quadruple perovskite Mn4Cu3YO12 was studied in r2SCAN+U, where its E_hull equals 5 meV atom⁻¹, its DOS at E_F equals 0.14 per eV per atom, its band-structure Sommerfeld coefficient γ_band equals 6.8 mJ/(mol K²) and its ρ_calc equals 6.00 g cm⁻³.

Within r2SCAN+rVV10, In3Te4 [R-3m, no. 166] is found to have an E_hull of 23 meV atom⁻¹, a cohesion energy of 2.97 eV atom⁻¹, a DOS at E_F of 0.18 per eV per atom, a band-structure Sommerfeld coefficient γ_band of 2.94 mJ/(mol K²), a ρ_calc of 6.55 g cm⁻³ and a formation enthalpy with spin-orbit coupling of -0.400 eV atom⁻¹.

Zr5Ge2Si2 [Cmce] was studied in r²SCAN, where its E_hull equals 25 meV atom⁻¹, its cohesion energy equals 5.97 eV atom⁻¹, its DOS at E_F equals 0.62 per eV per atom, its band-structure Sommerfeld coefficient γ_band equals 13.14 mJ/(mol K²) and its ρ_calc equals 6.30 g cm⁻³.

Within PBEsol, MoAs2 [C2/m] (started as C2/m) is found to have a lowest optical phonon frequency at Γ (imaginary shown as negative) of 138.5 cm-1, an α_V/3 (300 K) of 7.820 ppm/K, a macroscopic Grüneisen parameter at room temperature of 1.556, a constant-pressure heat capacity (Cp) at room temperature of 70.86 J/(mol K) and a 298.15 K entropy of 87.57 J/(mol K).

Within r²SCAN, IrCeSi [P213, no. 198] is found to have an E_hull of 0.0 meV atom⁻¹, a cohesion energy of 6.30 eV atom⁻¹, a DOS at E_F of 0.56 per eV per atom, a band-structure Sommerfeld coefficient γ_band of 3.96 mJ/(mol K²) and a ρ_calc of 9.38 g cm⁻³.

CaAgP [P63/mmc] was studied in PET-OMAD-S (machine-learned potential), where its lowest optical phonon frequency at Γ (imaginary shown as negative) equals 32.07 cm-1, its α_V/3 (300 K) equals 21.97 ppm/K, its linear thermal expansion coefficient perpendicular to the c axis at room temperature equals 2.692 ppm/K, its linear expansion coefficient α_∥c at room temperature equals 60.53 ppm/K, its macroscopic Grüneisen parameter at room temperature equals 2.013 and its constant-pressure heat capacity (Cp) at room temperature equals 73.05 J/(mol K).

Within r²SCAN, AlTa2TiC2 [P63/mmc, no. 194] is found to have an E_hull of 0.0 meV atom⁻¹, a cohesion energy of 7.34 eV atom⁻¹, a DOS at E_F of 0.23 per eV per atom, a band-structure Sommerfeld coefficient γ_band of 3.24 mJ/(mol K²), a ρ_calc of 9.88 g cm⁻³ and a formation enthalpy with spin-orbit coupling of -0.771 eV atom⁻¹.

ThCr2Si2-type Ir2SmSi2 was studied in r²SCAN, where its specific heat (300 K) equals 0.193 J/g·K and its molar electronic heat capacity C_e equals 1.0 J/(mol K).